We ran r2SCAN meta-GGA on tetragonal Cu2CoSc2 (I4/mmm) and found that its absolute value of the nuclear quadrupole coupling constant of cobalt is 3.81 MHz, its highest nuclear quadrupole resonance frequency of cobalt is 0.817 MHz, its Vzz(Cu) is -0.10 ×10²¹ V/m², its η of the EFG at Cu is 0.00, its absolute value of the nuclear quadrupole coupling constant of copper is 0.519 MHz and its highest nuclear quadrupole resonance frequency of copper is 0.260 MHz. We ran r2SCAN meta-GGA on CaLa2PtO6 (P21/c) and found that its absolute value of the nuclear quadrupole coupling constant of lanthanum is 63.3 MHz and its highest nuclear quadrupole resonance frequency of lanthanum is 13.5 MHz. We ran r2SCAN+U on orthorhombic MnGd2SbO7 (Imma) and found that its absolute value of the nuclear quadrupole coupling constant of antimony is 197 MHz and its highest nuclear quadrupole resonance frequency of antimony is 57.8 MHz. We ran r2SCAN meta-GGA on ScMgGa3 (Cmcm) and found that its absolute value of the nuclear quadrupole coupling constant of magnesium is 2.34 MHz and its highest nuclear quadrupole resonance frequency of magnesium is 0.651 MHz.